AgNb in Cmme by vdW-DF2 (remark: doubtful: it includes the strain energy of another functional's geometry) -> formation energy per atom 0.17 eV per atom
C7H10B2O5 in P-1 by r²SCAN+rVV10 -> computed energy band gap 3.85 eV